Simulation summary

half-Heusler ScPdSb by r2SCAN+rVV10 -> unit cell volume 252.4 Å³, number of atoms in the cell 12, volume per atom 21.03 Å³
RhPt2Sn [P4/mmm] by PBEsol -> unit cell volume (Z = 1) 62.47 Å³